| Formula | Symmetry | Case | Functional | Remark | Result |
|---|---|---|---|---|---|
| intermetallic Y3Mg3Au2Zn | P-62m, No. 189 | - | DFT-r2SCAN | - | optical dielectric constant (real part, 633 nm) -11; imaginary part of the dielectric constant at a wavelength of 633 nm 19 |
| intermetallic Mg4PdGa3 | P4/mmm, No. 123 | - | DFT-r2SCAN | metallic, and in good metals electrons carry most of the heat | B/G ratio 3.96; longitudinal wave velocity 4.21 km/s; transverse acoustic velocity 1.83 km/s; average acoustic velocity 2.07 km/s; Debye temp. 236 K; κL,min 0.65 W/(m·K) |
| P2Br4 | P-1 | - | r2SCAN+D4 | - | bulk elastic modulus 8 GPa |
| MoHf3Se5Te3 | P3m1, No. 156 | - | rVV10 | - | lowest Γ-point phonon frequency excluding acoustic modes (imaginary reported as negative) 15.51 cm^-1 |
| CuB2S4O16 | P-1, No. 2 | - | DFT-r2SCAN | without LO-TO splitting | ω_max(Γ) 1380 cm^-1 |
| intermetallic Ta3Mo12Co | Pm-3m, No. 221 | double counting: fixed, bands: r2scan, kelvin: 600 | r2SCAN+DMFT at 600 K with a fixed double counting, paramagnetic | - | DMFT bandgap Eg in the PM phase 0.0 eV; DFT+DMFT mass enhancement factor 1.50; Sommerfeld constant per formula unit calculated within DMFT 65.7 mJ/(mol K²); largest long-lived local moment along one axis in paramagnetic DMFT 0.90 μB; largest instantaneous local magnetic moment along one axis from DMFT 1.73 μB |
| ordered Ga0.5Al1.5Te3 | P-1, No. 2 | - | DFT-r2SCAN | - | volume 35.0 A^3/atom |
| Ta2ZnC (tantalum zinc carbide) | R-3m, No. 166 | - | vdW-DF | - | DOS near EF (about ±0.2 eV) 0.306 states/eV per atom; average vF 3.642 10⁵ m/s |